Sr2Ag2TeSF2 (P4mm) was studied in r2SCAN (remark: signs depend on the cell's orientation), where its piezoelectric strain coefficient d15 equals 1.6 pC/N, its piezoelectric strain coefficient d31 equals -0.2 pC/N and its piezoelectric strain coefficient d33 equals 0.9 pC/N. the (0 0 1) Ba2KO7Sb2 surface (#139) was studied in r2SCAN, where its vacuum work function equals 1.38 eV. glassy Si63H37 (1.683 g/cc) was studied in r2SCAN+rVV10 (remark: a learned potential made the glass), where its Young's modulus of elasticity equals 43.3 GPa, its mean coordination number equals 3.98, its mean bond length ⟨d⟩ equals 2.358 Å, its energy of formation from the elements equals 0.183 eV/atom and its P equals -0.77 GPa. Within r2SCAN+rVV10, amorphous Ge24Te40Se36 (remark: a learned potential made the glass) is found to have a ⟨Z*⟩ of Ge of 2.41 e, a ⟨Z*⟩ of Se of -1.40 e and a ⟨Z*⟩ of Te of -0.18 e. Within r2SCAN, Ce2Li3ScSe6 (#12) is found to have a conduction-band effective mass of 0.82 m_0. Within r2SCAN+rVV10, the (0 1 0) As2PtRb2 surface (#63) (Rb termination above 2 As) (remark: The ionisation energy lies outside the usual range, so it may be wrong) is found to have a tensile surface stress τ averaged over in-plane directions of 0.3 N/m. La3YBi5 (P63/mcm) was studied in r2SCAN+rVV10, where its interband imaginary permittivity ε″ at 0.5 eV equals 22, its interband imaginary permittivity ε″ at 0.75 eV equals 22, its interband imaginary permittivity ε″ at 1 eV equals 11, its interband imaginary permittivity ε″ at 1.25 eV equals 12, its interband imaginary permittivity ε″ at 1.5 eV equals 18 and its interband imaginary permittivity ε″ at 2 eV equals 20. Zr_Al in Al7BN8 (#8) (4b (0.34, 0.24, 0.17)) was studied in HSE06 (remark: further charges may be stable), where its emission FWHM at 300 K for hole capture in charge state 0 equals 0.70 eV. Within r2SCAN, Cu5Ge (#65) is found to have a 400–700 nm absorption cross section per volume of a sphere in water in the small-particle limit of 24 μm²/μm³ and a 700–1350 nm absorption cross section per volume of a sphere in water in the small-particle limit of 2.1 μm²/μm³. Within PBEsol, As2Ni2Yb (#139) is found to have a cell volume per atom of 15.5 Å³ per atom. Within r2SCAN, the (3 3 1) CoTcZr2 surface (#225) is found to have a vacuum work function of 3.94 eV. Within MN12-SX, C6H3F3 (#15) (under an applied pressure of 2 GPa) is found to have a calculated lowest direct bandgap of 5.596 eV. Within r2SCAN+SOC, n-type conduction in Cd4S6Si (#9) is found to have a maximum PF/τ at 300 K of 1.9 ×10¹⁰ W/(m K² s), a maximum PF/τ at 600 K of 5.2 ×10¹⁰ W/(m K² s) and a maximum PF/τ at 900 K of 9.5 ×10¹⁰ W/(m K² s). Within r2SCAN, Ca2MgS3 (#164) is found to have a first-neighbor distance r(Mg–S) of 2.67 Å and a first-neighbor distance r(Ca–S) of 2.81 Å. Within r2SCAN+rVV10, C18H12Dy2O14 (#2) (remark: 4f levels left out) is found to have a hull distance of 135 meV per atom and a crystal density of 2.64 g/cm³. Within r2SCAN+rVV10 and r2SCAN, Ag2SiTe4Zn (#82) (remark: signs depend on the cell's orientation) is found to have a piezoelectric strain coefficient d14 of 6.6 pC/N, a piezoelectric strain coefficient d15 of 0.0 pC/N, a piezoelectric strain coefficient d31 of -1.3 pC/N and a piezoelectric strain coefficient d36 of -1.1 pC/N. AlAuTi (#216) was studied in r2SCAN, where its centroid of the Ti-projected phonon DOS equals 238 cm^-1, its centroid of the Au-projected phonon DOS equals 115 cm^-1 and its centroid of the Al-projected phonon DOS equals 271 cm^-1. NiPt2Ta (#59) was studied in r2SCAN, where its shear modulus μ equals 99.6 GPa, its Young's modulus of elasticity equals 266 GPa, its Poisson's ratio equals 0.34, its crystal density equals 18.1 g/cm³, its modulus of hydrostatic compression equals 271 GPa and its universal anisotropic index equals 0.42. Within r2SCAN+rVV10, Ag2Cl6NaPu (#148) is found to have a saturation magnetization of 0.23 T. PtRuSn2Ta2 (#122) was studied in r2SCAN, where its effective mass of holes in the a–b plane equals 0.95 m_0 and its effective hole mass along the crystallographic c axis equals 3.1 m_0. A neutral O vacancy (site 3 of 3) in PtS2O8 (C2/m) (33-atom cell, from the pure elements) was studied in HSE06+D3(BJ) (remark: doubtful: it includes the strain energy of another functional's geometry), where its formation energy E_f equals 2.48 eV. Within rVV10, hydroxyl topaz (Al2H2O6Si) (#62) is found to have a cell volume per atom of 8.4 Å³ per atom. Within r2SCAN, AlAs2Cu5KNi (#160) is found to have an E_form of -0.28 eV/atom. Mobile holes (h⁺) in BaF4H2O2Te (#31) was studied in HSE06+SOC (remark: The holes are so heavy that they may hop rather than move in bands, which the calculation assumes), where its maximum PF/τ at 600 K equals 8.2 ×10¹⁰ W/(m K² s) and its maximum PF/τ at 900 K equals 7.6 ×10¹⁰ W/(m K² s).